Calculated properties

| compound | space group | method | remark | theoretical onset above band gap [eV] | onset of direct absorption at 10 per μm [eV] | direct absorption at 589 nm [per μm] | efficiency of an ideal solar cell 0.5 μm thick by direct absorption [%] |
|---|---|---|---|---|---|---|---|
| Cs₂CeTb₂Se₆ | C2/m, #12 | r2SCAN+rVV10 shifted to the HSE06 gap | 4f levels left out | 0.25 | 2.57 | 0.00 | 15.3 |
| KAs₂Se₄ | P-1, #2 | r2SCAN+rVV10 shifted to the HSE06 gap | - | 0.38 | 2.30 | 0.00 | 15.2 |
| Na₂PuSbS₄ | P2/m, #10 | r2SCAN shifted to the HSE06 gap | - | 0.56 | 3.43 | 0.00 | 10.8 |
| BaCaMgP₂ | Cmc2₁, #36 | r2SCAN+rVV10 shifted to the HSE06 gap | - | 0.64 | 2.55 | 1.3 | 17.7 |
| Mn₂Am₃Sb₃O₁₄ | R-3m, #166 | r2SCAN+U shifted to the HSE06 gap | - | 0.03 | 2.73 | 0.00 | 17.4 |
| Ba2TiTaS6 | R-3m | r2SCAN shifted to the HSE06 gap | - | 0.40 | 0.98 | 18 | 13.0 |
| HgCrNpO6 | C2/c | r2SCAN shifted to the HSE06 gap | - | 0.29 | 2.45 | 1.1 | 16.8 |
| VW2Se2S4 | P3m1 | r2SCAN+rVV10 shifted to the HSE06 gap | - | 0.69 | 1.39 | 9.8 | 12.5 |
| Tl₂In₃I₅ | C2/m, #12 | r2SCAN+rVV10 shifted to the HSE06 gap | - | 0.07 | 2.78 | 2.1 | 22.8 |
| SrLaAuTeSe₂ | Cmcm, #63 | r2SCAN+rVV10 shifted to the HSE06 gap | - | 0.33 | 2.76 | 1.4 | 18.9 |
| orthorhombic BaSi2 | Pnma | r2SCAN shifted to the HSE06 gap | - | 0.15 | 1.78 | 19 | 28.3 |
| LaPaSe4 | P4/mmm | r2SCAN+rVV10 shifted to the HSE06 gap | - | 0.57 | 1.96 | 15 | 15.0 |